Computed values

r2SCAN+rVV10 predicts that AgBr6K2Pb (space group #14) has a DOS at the Fermi level (SOC included) of 0.22 per eV per atom. r2SCAN predicts that La8Sn5P (space group I-4) has a DOS at the Fermi level (SOC included) of 0.81 per eV per atom.